| Crystal | Space group | System | Theory | Surface energy [J/m2] |
|---|---|---|---|---|
| Ti3NbAl2 | P-3m1 | (01-11)-oriented surface | GGA-PBEsol | 2.3 |